DFT results

At the GLLB-SC level, CsPbCO₃H (P6̄m2, hexagonal) (P = 3 GPa) (remark: doubtful) shows an electron effective mass of 0.24 mₑ.